Computed values

* InCu2Sn4 (R-3m), +1% equibiaxial strain in (11-20): PET-OMAD-S (machine-learned potential) volume 22.6 Å³ per atom